dolomite calcium magnesium carbonate [R3̄, rhombohedral]; r²SCAN+rVV10; net moment: 0.00 μB/formula unit
FeIr₄ [I4/m, tetragonal]; DFT-r2SCAN (remark: not the ground state); total magnetization: 3.66 μB per formula unit
NaRh₂O₄ [Pnma, orthorhombic]; DFT-r2SCAN; total magnetic moment: 0.99 μB per formula unit
RbFeCuAs₂ [I4̄m2, tetragonal]; DFT-r2SCAN; net magnetic moment: 0.00 μB per formula unit